Computed values

r²SCAN+U+rVV10 run on Ni5O5·H2O (space group P-1) finished: modulus of rigidity = 63 GPa, tensile modulus = 160 GPa
r2SCAN meta-GGA run on RuCa2P4 (space group P21/c) finished: modulus of rigidity = 57.3 GPa, tensile modulus = 142 GPa, Poisson's coefficient ν = 0.24, ρ = 3.75 g/cm³, bulk modulus under hydrostatic loading = 89.0 GPa, Ranganathan–Ostoja-Starzewski anisotropy index = 0.92
r2SCAN meta-GGA run on SnTi4MgC2 (space group P-6m2) finished: modulus of rigidity = 75.3 GPa, tensile modulus = 187 GPa, Poisson's coefficient ν = 0.24, ρ = 4.90 g/cm³, bulk modulus under hydrostatic loading = 120 GPa
r2SCAN meta-GGA run on Al2AuMg8 (space group Immm) finished: modulus of rigidity = 22.1 GPa, tensile modulus = 57.8 GPa, Poisson's coefficient ν = 0.31, ρ = 3.27 g/cm³, bulk modulus under hydrostatic loading = 49.7 GPa, Ranganathan–Ostoja-Starzewski anisotropy index = 1.5
r2SCAN meta-GGA run on HfNi2B4 (space group Immm) finished: modulus of rigidity = 149 GPa, tensile modulus = 372 GPa, Poisson's coefficient ν = 0.25, ρ = 9.03 g/cm³, bulk modulus under hydrostatic loading = 248 GPa, Ranganathan–Ostoja-Starzewski anisotropy index = 0.33
r2SCAN meta-GGA run on MnSiN2 (space group Pna21) finished: modulus of rigidity = 97.0 GPa, tensile modulus = 249 GPa, Poisson's coefficient ν = 0.28, ρ = 4.31 g/cm³, bulk modulus under hydrostatic loading = 193 GPa, Ranganathan–Ostoja-Starzewski anisotropy index = 0.10; vs expt.: density = 4.22 g/cm³ (β-NaFeO2 type, directly measured, not X-ray)
r2SCAN meta-GGA run on Rh2Ni2La3As4 (space group P-3m1) finished: modulus of rigidity = 45.4 GPa, tensile modulus = 120 GPa, Poisson's coefficient ν = 0.32, ρ = 7.68 g/cm³, bulk modulus under hydrostatic loading = 110 GPa, Ranganathan–Ostoja-Starzewski anisotropy index = 0.34
r2SCAN meta-GGA run on PtPd4Nb2 (space group C2/m) finished: modulus of rigidity = 75.2 GPa, tensile modulus = 203 GPa, Poisson's coefficient ν = 0.35, ρ = 12.3 g/cm³, bulk modulus under hydrostatic loading = 219 GPa, Ranganathan–Ostoja-Starzewski anisotropy index = 0.91